{"compound": "orthorhombic Mo1 Nb2 Ta1 W2", "space_group": "Amm2", "system": "neutral vacant molybdenum site (Va_Mo), 24-atom cell", "method": "DFT-PBEsol", "mean density of states in a window of roughly ±0.4 eV centred on EF [states/eV per atom]": 0.802}